DFT results

wolframite-type iron tungstate, +2.25% biaxial strain in the (001) plane / GGA-PBEsol / magnetic moment 0.67 μB/atom
cubic AlBaF6 [Fm-3m] / r²SCAN / magnetic moment 0.00 μB/atom
CsTiSe2 [C2/c] / PBEsol+SOC / magnetic moment 0.25 μB/atom
orthorhombic Zn2Mg5La [Immm] / r²SCAN / magnetic moment 0.00 μB/atom